DFT results

According to r²SCAN, the 237Np Mössbauer parameters of KNpO4 [P21/c] has a δ_IS (Np, rel. to NpAl2) of -76 mm/s, a quadrupole coupling eQV_zz at the Np site of 169.14 mm/s, a V_zz at the Np nucleus of 86.4 ×10²¹ V/m² and a Np quadrupolar asymmetry parameter η_Q of 0.37.